Calculated properties

| formula | space group | case | functional | result |
|---|---|---|---|---|
| Pd5AgAl6 | P2/m | - | r²SCAN | visible transmittance T_vis at a film thickness of 10 nm 67 %; width of the photon-energy range with hyperbolic dispersion 0.00 eV; mean imaginary dielectric constant ε₂ due to interband transitions at wavelengths of 800 to 2500 nm 4.6 |
| Cu3TaTe2Se2 | F-43m | temperature: 900, doping: 19 | scattering in proportion to the density of states in r2SCAN with spin-orbit coupling | n-type Seebeck coefficient S (10¹⁹ cm⁻³, 900 K, DOS-proportional scattering) -515 uV/K; p-type Seebeck coefficient S (10¹⁹ cm⁻³, 900 K, DOS-proportional scattering) 388 uV/K |